Calculated properties

Fm-3m GeTe(100) on F-43m ZnS(110)
functional: r2SCAN+rVV10
work of separation: 0.359 J/m²
shortest distance across: 2.48 Å
interface dipole: -0.653 eV